## tetragonal BaZrN2 (space group P4/nmm)
r2SCAN results
formation energy from the elements: -1.53 eV/atom

## VMnNi2 (space group P4/mmm)
r2SCAN results
V 3d partial density of states at the Fermi level per eV per V atom: 0.68
Mn 3d partial density of states at the Fermi level per eV per Mn atom: 0.18
Ni 3d partial density of states at the Fermi level per eV per Ni atom: 0.26

## tetragonal CaNiRh2B (space group P4/mmm)
r2SCAN results
per-atom electron population of the occupied Ni(3d) states: 8.8
occupied Ni 3d band center relative to the Fermi level: -1.75 eV
per-atom electron population of the occupied Rh(4d) states: 8.5
occupied Rh 4d band center relative to the Fermi level: -2.27 eV
per-atom electron population of the occupied B(2p) states: 2.6
occupied B 2p band center relative to the Fermi level: -4.06 eV

## monoclinic Cs3CeSb2Te6 (space group C2/m)
r²SCAN+rVV10 results
shortest Sb–Te distance: 3.10 Å
shortest Ce–Te distance: 3.20 Å
shortest Cs–Te distance: 3.75 Å